First-principles data

[SOGGA] Sn₃PbTe₄ [Cmmm], antimony-for-tellurium substitution (Sb_{Te}) (next to 2 Pb and 4 Sn), 1 in 16: substitutional energy = 0.74 eV
[r2SCAN] Cd₂AcLiO₄ [Cmcm]: Bader partial charge averaged over Li sites = 0.88 e, Bader partial charge averaged over Cd sites = 1.22 e, Bader partial charge averaged over Ac sites = 2.22 e, Bader partial charge averaged over O sites = -1.38 e
[r2SCAN] Ba2PtInO6 [Fm-3m]: lightness (L*) = 45, a* coordinate in CIELAB color space = 5, b* (CIELAB color) = -9, chroma C* = 10
[r2SCAN] Au₂V₆CN [P4/mmm]: bulk modulus = 192 GPa
[r2SCAN+U] cubic perovskite NpBaO₃: absolute value of the spin moment μ_S at the Np site (SOC included) = 2.45 μB
[r2SCAN] ordered Ba₀.₅Sr₀.₅Ir [Amm2]: main component V_zz of the EFG tensor at Ba = 3.80 ×10²¹ V/m², asymmetry parameter η of the Ba EFG tensor = 0.11, Ba quadrupolar coupling magnitude = 21.7 MHz, highest zero-field quadrupole resonance frequency of the Ba nuclei = 10.9 MHz, main component V_zz of the EFG tensor at Sr = 4.16 ×10²¹ V/m², asymmetry parameter η of the Sr EFG tensor = 0.66
[r2SCAN] Pd₅Co₃ [P4/mmm]: formation energy per atom = 0.00 eV atom⁻¹
[r2SCAN with HSE06 band edges] strontium disulfide [I4/mcm], bromine-for-sulfur substitution (Br_{S}): FWHM at room temperature of the luminescence from electron capture by a centre of charge 0 = 0.46 eV
[HSE06] KInS2 [Pna21], +1% biaxial strain in the (100) plane: theoretical energy band gap = 3.08 eV
[PBEsol+DMFT] Sn₂NbSSe₅ [P3m1]: largest long-lived d-shell local moment in the paramagnetic state = 0.267 μB, maximum equal-time d-shell moment = 1.721 μB, effective mass enhancement = 1.195
[r2SCAN] Zr2PN [P63/mmc]: d_NN(Zr–N) = 2.32 Å, d_NN(Zr–P) = 2.65 Å
[r2SCAN+rVV10 with HSE06 band edges] Ba3InSe4Br [I4/mcm], Mg on In's site: FWHM at room temperature of the luminescence from electron capture by a centre of charge 0 = 0.54 eV
[r2SCAN] Nb₃Ga/H-terminated diamond(110) metal-semiconductor junction: interfacial energy σ = 0.87 J/m²
[r2SCAN] RuNiMg₂Sb₂ [Ibam]: G = 41.1 GPa, Young's modulus E = 107 GPa, Poisson coefficient = 0.30, mass density = 6.62 g/cm3, K = 89.7 GPa, universal elastic anisotropy (A_U) = 0.74
[EV93] Pb3Cd2S5 [R3m]: hole effective mass (harmonic mean over directions) = 1.136 m_0
[r2SCAN] SnAuPd₂ [Fm3̄m]: elastic constant C11 = 157 GPa, elastic constant C12 = 156 GPa, elastic constant C44 = 55.8 GPa
[r2SCAN+SOC] SnAu₂F₈ [P1̄], hole transport (remark: The undoped crystal's own electrons and holes change the coefficient by 10 μV/K or more up to 10¹⁸ per cm³ at 900 K, and the second set's often at heavier doping and lower temperature too. Those values hang on the gap, and on giving electrons and holes the same relaxation time. r2SCAN usually makes a gap too narrow. HSE06 gives these bands a gap of 3.03 eV; The holes are so heavy that they may hop rather than move in bands, which the calculation assumes): Seebeck coefficient S at T = 900 K and doping concentration 1e+18 cm⁻³ = 868 μV/K, Seebeck coefficient S at T = 900 K and doping concentration 1e+19 cm⁻³ = 708 μV/K, Seebeck coefficient S at T = 900 K and doping concentration 1e+20 cm⁻³ = 510 μV/K, Seebeck coefficient S at T = 900 K and doping concentration 1e+21 cm⁻³ = 311 μV/K
[r2SCAN] Cu₂Nd₄O₇ [C2/m]: wavenumber of the highest-lying longitudinal polar phonon = 659 cm⁻¹
[r2SCAN+rVV10 with HSE06 band edges] orthorhombic BiVO₄(001)/tetragonal PtS(110) junction: E_v(BiVO₄) - E_v(PtS) = -1.94 eV
[PBEsol] SnIn [I4₁/amd]: ρ_0λ within the basal plane = 8.046 10⁻¹⁶ Ω m², ρ_0λ along c = 6.832 10⁻¹⁶ Ω m²
[r2SCAN+rVV10] I41/a ZrGeO4(001) on Pmc21 ScAlN2(010) [wurtzite (10-10)], fit 2: work of separation W_sep = 2.11 J/m², minimum distance across the interface d_min = 1.84 Å, interface dipole barrier = 2.08 eV
[r2SCAN] B20 manganese silicide: total magnetic moment per atom = 1.01 μB/atom [experiment: saturation moment per atom 0.2 μB (below Curie temperature)]
[r2SCAN with HSE06 band edges] NbLaNaKO₅ [P4/nmm], promethium-for-sodium substitution (Pm_{Na}) (remark: 4f levels left out): charge-state transition level (2+/+) referenced to the VBM = 4.16 eV, charge-state transition level (2+/+) under the CBM = 0.91 eV, charge-state transition level (+/0) referenced to the VBM = 4.51 eV, charge-state transition level (+/0) under the CBM = 0.56 eV
[HSE06] Rb3Nd2BiSe6 [C2/m] (remark: 4f levels left out): theoretical energy band gap = 3.10 eV